We ran r²SCAN+rVV10 on LiBiSe2 [No. 166] and found that its cell volume (hexagonal axes, 12 atoms) is 286.6 Å³.
We ran PET-OMat-S (machine-learned potential) on HfVO4 [No. 14] and found that its cell volume is 138.0 Å³ and its number of atoms in the cell is 12.